DFT results

According to r²SCAN+rVV10, Hf₂TiSe₃Te₃ (space group No. 156) (remark: doubtful) has a reflectance at 589 nm of 33.54 % and an extinction coefficient at 589 nm of 1.460.
At the DFT-PBEsol level, Rb2N2F (space group C2/m) (on the lattice of K2N2F) shows a reflectance at 589 nm of 0.051 %, a refractive index at 589 nm of 1.029, an extinction coefficient at 589 nm of 0.036, a refractive index at 193 nm of 1.698 and an extinction coefficient at 193 nm of 0.099.
At the r²SCAN+D3(BJ) level, TiSnPtSe₆ (space group No. 156) (+1% [11̄00] uniaxial strain) shows a reflectance at 589 nm of 44.83 %, a refractive index at 589 nm of 3.789, an extinction coefficient at 589 nm of 2.130, a refractive index at 193 nm of 2.283 and an extinction coefficient at 193 nm of 2.000.
According to SOGGA, AgAlS₂ (space group No. 38) (lattice parameters set to AgAlSe₂ values) (remark: doubtful: a control may not isolate what it is meant to, or may not be quite as described) has a reflectance at 589 nm of 20.85 %, a refractive index at 589 nm of 2.593, an extinction coefficient at 589 nm of 0.441, a refractive index at 193 nm of 2.131 and an extinction coefficient at 193 nm of 1.631. Measurements on unstrained AgAlS2 (chalcopyrite, I-42d) find a refractive index of 2.3.
At the CAM-B3LYP level, Zn₄SeTe₃ (space group No. 160) shows a reflectance at 589 nm of 17.27 %, a refractive index at 589 nm of 2.422, an extinction coefficient at 589 nm of 0.000, a refractive index at 193 nm of 3.483 and an extinction coefficient at 193 nm of 1.108.
According to DFT-r2SCAN, K₂N₂F (space group No. 12) has a reflectance at 589 nm of 0.172 %, a refractive index at 589 nm of 0.929, an extinction coefficient at 589 nm of 0.036, a refractive index at 193 nm of 1.525 and an extinction coefficient at 193 nm of 0.100.
At the DFT-r2SCAN level, HfPdNiAl (space group No. 186) shows a reflectance at 589 nm of 37.80 %, a refractive index at 589 nm of 3.037, an extinction coefficient at 589 nm of 1.799, a refractive index at 193 nm of 1.677 and an extinction coefficient at 193 nm of 1.873.
According to DFT-PBEsol, SnSi₅C₂ (space group No. 25) has a reflectance at 589 nm of 65.36 %, a refractive index at 589 nm of 3.422, an extinction coefficient at 589 nm of 4.468, a refractive index at 193 nm of 0.793 and an extinction coefficient at 193 nm of 2.631.